DFT results

We ran r²SCAN+rVV10 on CuMn2NaO6 [Cm, monoclinic] and found that its energy of formation is -1.73 eV per atom.
When Cl7In3Se [P3m1, trigonal] is calculated with HSE06+D3, the energy of formation is -1.21 eV per atom.
When CdO6Sn5 [P4mm, tetragonal] is calculated with DFT (LDA) (remark: doubtful: it includes the strain energy of another functional's geometry), the energy of formation is -1.38 eV per atom.
As measured, MoO3 (molybdite, Pnma) has a formation enthalpy of -745.2 kJ/mol (298 K). When epsilon-MoO3 is calculated with DFT (r2SCAN), the energy of formation is -2.04 eV per atom.
When BeBiCl5 [P2_1/c, monoclinic] is calculated with r²SCAN+rVV10, the energy of formation is -1.39 eV per atom.
We ran DFT (r2SCAN) on LiCuGa2 [Fm-3m] and found that its energy of formation is -0.19 eV per atom.
When Ca2PI [R-3m] is calculated with DFT (PBEsol), the energy of formation is -1.51 eV per atom.
We ran DFT (r2SCAN) on PdAs3 [Im-3] and found that its energy of formation is -0.21 eV per atom.
We ran DFT (r2SCAN) on B3Ir3Pt2 [P3m1, trigonal] and found that its energy of formation is -0.18 eV per atom.
We ran DFT (r2SCAN) on B4CrMo [R-3m, rhombohedral] (NM calculation) and found that its energy of formation is -0.33 eV per atom.
We ran r²SCAN+rVV10 on H2Na2O3Pb [P4/nmm, tetragonal] and found that its energy of formation is -1.38 eV per atom.
We ran r²SCAN+rVV10 on Pd2Se3SnTe3 [R3, rhombohedral] and found that its energy of formation is -0.31 eV per atom.
We ran DFT (r2SCAN) on C4HfTa3 [P4/mmm, tetragonal] and found that its energy of formation is -0.84 eV per atom.
We ran r²SCAN+rVV10 on LiSr2Mg2N3 [P63/mmc] and found that its energy of formation is -0.79 eV per atom.
We ran DFT (r2SCAN) on Ti2VSnB4 [P-6m2] and found that its energy of formation is -0.80 eV per atom.
Measurements on BLiO2 (P21/c) find a formation enthalpy of -1032.2 kJ/mol, or -2.6745 eV/atom (298.15 K). When tetragonal BLiO2 is calculated with r²SCAN0, the energy of formation is -2.62 eV per atom.